Calculated properties

Cu₃Al₄ in C2/m, No. 12 | DFT (PBE) | unit cell volume 198.1 Å³ | number of atoms in the cell 14
Sn(PF₆)F in P1, No. 1 | r2SCAN+rVV10 | volume of the conventional unit cell (18 atoms) 221.9 Å³
rutile VO₂ in P4₂/mnm, No. 136 | DFT (PBE) | volume of the unit cell 59.27 Å³ | number of atoms in the cell 6
Y₃Pd₅ in Cmcm, No. 63 | DFT (r2SCAN) | volume of the conventional unit cell 628.5 Å³ | number of formula units Z 4
EuScF₅ in Immm, No. 71 | DFT (r2SCAN) | cell volume 245.4 Å³ | number of atoms in the cell 14
alpha-Bi₂O₂(SeO₃) | hybrid DFT (HSE06) | volume of the conventional unit cell 1059 Å³ | number of atoms in the cell 64 | volume per atom 16.54 Å³
RhCuAl₂ in Fm3̄m, No. 225 | DFT (r2SCAN) | unit cell volume 210.4 Å³ | number of formula units Z 4 | volume per atom 13.15 Å³
AgAuNiSn in P3m1 | DFT (PBEsol) | unit cell volume 67.97 Å³ | number of formula units Z 1
BeHfF₆ in P1, No. 1 | rev-vdW-DF2 | cell volume V (8 atoms) 94.08 Å³ | volume per atom 11.76 Å³
BaCaCoWO₆ in F4̄3m, No. 216 | DFT (PBEsol) | volume of the conventional unit cell (40 atoms) 492.2 Å³
TaReS₂Se₂ in P3m1, No. 156 | rev-vdW-DF2 | unit-cell volume 118.3 Å³ | number of formula units Z 1
YTiPdCu in F-43m | optB88-vdW | volume of the unit cell (16 atoms) 292.4 Å³ | volume per atom 18.27 Å³
CsCdTlF₄ in I4mm, No. 107 | DFT (PBEsol) | conventional cell volume 278.2 Å³ | number of formula units Z 2 | volume per atom 19.87 Å³
Ga₃AsN₂ in I4̄m2, No. 119 | DFT (PBEsol) | unit-cell volume (12 atoms) 174.6 Å³ | volume per atom 14.55 Å³
Ag2Te in P21/m | DFT (PBE) | cell volume V (Z = 6) 945.0 Å³ | volume per atom 52.50 Å³
Nb2NPO in P2/m | DFT (PBEsol) | volume of the unit cell (Z = 1) 86.58 Å³
Nb₅Mn₄Pd in C2/m, No. 12 | DFT (PBEsol) | cell volume V 579.2 Å³ | number of formula units Z 4
YCu4Zn in F-43m | DFT (r2SCAN) | conventional cell volume (24 atoms) 348.5 Å³
Zr₂BC in Cmcm, No. 63 | MS1 | cell volume V 215.4 Å³ | number of atoms in the cell 16
Pb₅S₄Te in P3m1, No. 156 | DFT (r2SCAN) | cell volume 709.8 Å³ | number of formula units Z 2
SnGe₂O₆ in P3̄1m, No. 162 | DFT (r2SCAN) | volume of the unit cell 91.00 Å³ | number of atoms in the cell 9
CaTiGeO₅ in C2/c, No. 15 | DFT (r2SCAN) | unit cell volume 386.9 Å³ | number of formula units Z 4
hexagonal perovskite Ba₃MgSb₂O₉ | DFT (PBEsol) | unit-cell volume 424.8 Å³ | number of atoms in the cell 30 | volume per atom 14.16 Å³
C₁₄H₂₁NO₄ in P1̄, No. 2 | r2SCAN+rVV10 | unit-cell volume 666.4 Å³ | number of atoms in the cell 80 | volume per atom 8.330 Å³